crystal & symmetry & functional & result \\
\hline
Zn2MoO4 & C2/c & HSE06 & unit-cell volume 379.0 Å³; number of atoms in the cell 28 \\
AcAuTe & Pnma & r2SCAN & unit cell volume 383.3 Å³; number of atoms in the cell 12 \\